We ran DFT (r2SCAN) on MgGaON (Pca21) and found that its volume of the unit cell (16 atoms) is 187.5 Å³.
When Hf2TiN3 (C2/m) is calculated with LAK, the volume of the unit cell (24 atoms) is 268.9 Å³.
We ran hybrid DFT (HSE06) on Pt2InGa (P4/mmm) and found that its volume of the unit cell is 64.97 Å³ and its number of formula units Z is 1.
We ran r2SCANh on Heusler Pd2HfAl (Fm-3m) and found that its volume of the unit cell (Z = 4) is 259.4 Å³.
When FeScSi2O7 (C2) is calculated with r2SCAN+U, the volume of the unit cell (Z = 2) is 243.8 Å³ and the volume per atom is 11.08 Å³.
We ran DFT (PBEsol) on Ag4AlGa3S8 (C2) (remark: doubtful: it relaxed to a cell whose proportions differ from the given one's by over 8%) and found that its volume of the unit cell (32 atoms) is 667.5 Å³.
When Ti2MnRh2AuGa2 (P-4m2) is calculated with AM05, the volume of the unit cell (8 atoms) is 112.3 Å³.
When Ta2Pd4Ag2Hg (Cm) is calculated with DFT (PBEsol), the volume of the unit cell is 286.7 Å³ and the number of formula units Z is 2.
When Fe (I4/mmm) is calculated with CHGNet 0.3.0 (machine-learned potential), the volume of the unit cell is 21.32 Å³ and the number of atoms in the cell is 2.
We ran DFT (PBE) on Cs3TaTe4 (R3c) and found that its volume of the unit cell (hexagonal axes, 48 atoms) is 2410 Å³.
When S (C2) is calculated with rev-vdW-DF2, the volume of the unit cell is 444.3 Å³, the number of atoms in the cell is 16 and the volume per atom is 27.77 Å³.
We ran DFT (PBEsol) on Mo2Co2Ni (I4/mmm) and found that its volume of the unit cell (10 atoms) is 123.4 Å³.
When MgLaNi2P2 (P-3m1) is calculated with DFT (r2SCAN), the volume of the unit cell (6 atoms) is 96.06 Å³.
When Ba2MgTe2F2 (P-4m2) is calculated with DFT (r2SCAN), the volume of the unit cell (7 atoms) is 198.4 Å³.
When SrPbCrNbO6 (F-43m) is calculated with PET-OMat-S (machine-learned potential), the volume of the unit cell (Z = 4) is 517.5 Å³ and the volume per atom is 12.94 Å³.
When Pb3Ti2SnO9 (Pm) is calculated with LAK, the volume of the unit cell (Z = 1) is 202.2 Å³.
When Sc6Si2GeBr6 (C2/m) is calculated with r2SCAN+D3(BJ), the volume of the unit cell (Z = 2) is 730.8 Å³.
We ran DFT (PBEsol) on MnCoSn (P63/mmc) and found that its volume of the unit cell (Z = 2) is 84.03 Å³.
We ran DFT (PBE) on BaCaTi2O6 (Imm2) and found that its volume of the unit cell is 257.6 Å³ and its number of formula units Z is 2.
We ran hybrid DFT (HSE06) on Ge2Si3 (R3m) and found that its volume of the unit cell (hexagonal axes) is 633.5 Å³, its number of formula units Z is 6 and its volume per atom is 21.12 Å³.
We ran r2SCAN+U on La4Ti2ReO12 (R-3) and found that its volume of the unit cell (hexagonal axes, Z = 3) is 714.8 Å³.
We ran BEEF-vdW on Ga3S4 (C2/m) and found that its volume of the unit cell is 279.3 Å³ and its number of formula units Z is 2.
We ran r2SCAN+rVV10 on K4ZrS4 (P-1) and found that its volume of the unit cell is 571.7 Å³, its number of formula units Z is 2 and its volume per atom is 31.76 Å³.
When Hg5S4Te (R3m) is calculated with r2SCAN+D3(BJ)-ATM, the volume of the unit cell (hexagonal axes) is 823.6 Å³ and the number of atoms in the cell is 30.